Calculated properties

crystal	symmetry	functional	result
hexagonal CaGdAgF₆	P6̄, hexagonal	HSE06	theoretical least direct gap 5.56 eV
ScTi2Zn9	R-3m	r2SCAN	magnetisation 0.19 T; spin polarisation at Fermi level 0.0 %
tetragonal SrTh₂ON₂	I4/mmm, tetragonal	r2SCAN	volume 17.2 Å³/atom
orthorhombic CaMgAu₆	Pmm2, orthorhombic	r2SCAN	shear modulus 24.4 GPa; Young's modulus 67.8 GPa; Poisson ratio 0.39; density 14 g/cm³; hydrostatic bulk modulus 102 GPa; universal anisotropy index 0.28